{"compound": "V2WO8", "space_group": "P-3m1", "method": "r²SCAN+D4", "unit cell volume [Å³]": 151.7, "number of atoms in the cell": 11}
{"compound": "HfAg", "space_group": "P4/nmm", "method": "PBEsol", "unit cell volume [Å³]": 75.12, "number of formula units Z": 2}
{"compound": "Zr9Os8Cl2", "space_group": "P-4m2", "method": "PBE", "unit cell volume [Å³]": 366.7, "number of atoms in the cell": 19}
{"compound": "Cu2InGaTe4", "space_group": "I-4", "method": "HSE06", "unit cell volume [Å³]": 465.6, "number of formula units Z": 2, "volume per atom [Å³]": 29.10}
{"compound": "ferroelectric orthorhombic HfO2", "method": "PBEsol", "unit cell volume (12 atoms) [Å³]": 132.2}
{"compound": "IrOBr", "space_group": "Pmmn", "method": "rVV10", "unit cell volume [Å³]": 111.3, "number of formula units Z": 2}
{"compound": "K2Sn2S5", "space_group": "C2/c", "method": "r2SCAN", "unit cell volume (Z = 4) [Å³]": 965.9}
{"compound": "AuIn5", "space_group": "P4/mmm", "method": "HSE06", "unit cell volume (Z = 1) [Å³]": 148.6, "volume per atom [Å³]": 24.76}
{"compound": "Hf3TiS8", "space_group": "R-3m", "method": "PBEsol", "unit cell volume (hexagonal axes, 36 atoms) [Å³]": 767.1}
{"compound": "BiCdO2I", "space_group": "C2/m", "method": "PBE", "unit cell volume (Z = 4) [Å³]": 437.8, "volume per atom [Å³]": 21.89}
{"compound": "cubic perovskite PbSnO3", "method": "rVV10", "unit cell volume [Å³]": 70.71, "number of atoms in the cell": 5}
{"compound": "Pb4CGe3", "space_group": "Amm2", "method": "r2SCAN", "unit cell volume (Z = 2) [Å³]": 498.6}
{"compound": "Y2GeS", "space_group": "R-3m", "method": "r²SCAN+rVV10", "unit cell volume (hexagonal axes, 12 atoms) [Å³]": 280.2}
{"compound": "TiGeMoS4", "space_group": "P-1", "method": "r²SCAN+rVV10", "unit cell volume (Z = 4) [Å³]": 562.2, "volume per atom [Å³]": 20.08}
{"compound": "BaGa2O4", "space_group": "P6_322", "method": "HSE06", "unit cell volume (Z = 2) [Å³]": 224.2, "volume per atom [Å³]": 16.01}
{"compound": "MgHf3B8", "space_group": "P6/mmm", "method": "r2SCAN", "unit cell volume [Å³]": 117.7, "number of formula units Z": 1}